crystal, symmetry, functional, plasma energy [eV], root-mean-square Fermi velocity [×10⁵ m/s], electrical resistivity times electron MFP [×10⁻¹⁶ Ω m²], min. plasma freq. [eV], plasma frequency along the direction where it is highest [eV], resistivity–mean free path product along the best axis [×10⁻¹⁶ Ω m²]
La3Co2Sn3, "C2/m, monoclinic", DFT-r2SCAN, 1.78, 2.56, 43.1, 1.47, 2.00, 35.5